At the r2SCAN with HSE06 band edges level, a film of ruthenium on Ga₂AsP(001) (remark: this method failed a lab check: a barrier's change between two contacts on one III–V crystal; this method failed a lab check: a barrier's change between two nitrides or other such compounds on Si or Ge) shows an n-type Schottky barrier of 0.97 eV.